First-principles data

| Compound | Space group | Method | Result |
|---|---|---|---|
| hexagonal NbTe₂ | P6̄m2, No. 187 | rVV10 | cell volume 333.5 Å³; number of formula units Z 4; volume per atom 27.80 Å³ |
| hexagonal ReMoTe₄ | P6̄m2, No. 187 | rev-vdW-DF2 | unit-cell volume (Z = 1) 153.3 Å³ |
| tetragonal Al₂Pt₂La | I4/mmm, No. 139 | r²SCAN | unit cell volume (10 atoms) 196.3 Å³ |
| monoclinic AuRbCl₄ | C2/c, No. 15 | GGA-PBE | cell volume V (Z = 4) 786.7 Å³; volume per atom 32.78 Å³ |
| orthorhombic Pt₃Pd₂NiFe₂ | Pmm2, No. 25 | r²SCAN | unit cell volume (Z = 1) 112.1 Å³ |
| VHfCN | P4/nmm | r²SCAN | volume of the unit cell (8 atoms) 84.74 Å³; volume per atom 10.59 Å³ |
| Ba2Au3Sb3O8 | R32 | SevenNet-0 (machine-learned potential) | volume of the unit cell (hexagonal axes, Z = 3) 817.0 Å³; volume per atom 17.02 Å³ |
| trigonal ordered In₀.₅Ga₀.₅S₀.₅Te₀.₅ | P3̄m1, No. 164 | r2SCAN+D3(BJ) | cell volume (8 atoms) 224.7 Å³ |
| tetragonal Pb₃Ge₂Sn | I4̄m2, No. 119 | GGA-PBEsol | unit cell volume 402.8 Å³; number of formula units Z 2; volume per atom 33.56 Å³ |
| Zr3O4 | P-4m2 | r²SCAN | unit cell volume 164.5 Å³; number of atoms in the cell 14 |
| hexagonal NbSc₂B₆ | P6/mmm, No. 191 | BLYP | unit cell volume 89.65 Å³; number of atoms in the cell 9; volume per atom 9.961 Å³ |
| rhombohedral AlNi₂PtSc₄ | R3̄m, No. 166 | r²SCAN | cell volume V (hexagonal axes, Z = 3) 413.0 Å³; volume per atom 17.21 Å³ |
| Pd3AgAu | C2/m | r²SCAN | volume of the unit cell 317.2 Å³; number of atoms in the cell 20; volume per atom 15.86 Å³ |
| tetragonal Au₃Nb | P4/nmm, No. 129 | MS0 | unit-cell volume (8 atoms) 137.3 Å³; volume per atom 17.16 Å³ |
| rhombohedral Y₂Mg₃O₆ | R3m, No. 160 | r²SCAN | cell volume (hexagonal axes) 449.9 Å³; number of atoms in the cell 33; volume per atom 13.63 Å³ |
| Sc3As | Cmcm | r²SCAN | cell volume V (Z = 4) 336.3 Å³ |